First-principles data

We ran AM05 on TiSn3S6Se2 (R-3m, No. 166) and found that its unit-cell volume (hexagonal axes) is 846.2 Å³, its number of formula units Z is 3 and its volume per atom is 23.51 Å³.
When Mg6Rh4ZnCdSi4 (Cm) is calculated with DFT-r2SCAN, the unit-cell volume is 523.7 Å³ and the number of formula units Z is 2.
We ran DFT-r2SCAN on MgBe2As2 (P-3m1, No. 164) and found that its unit-cell volume (Z = 1) is 79.35 Å³.
We ran r²SCAN0 on CaZn2P2 (P-3m1, No. 164) and found that its unit-cell volume (Z = 1) is 95.50 Å³ and its volume per atom is 19.10 Å³.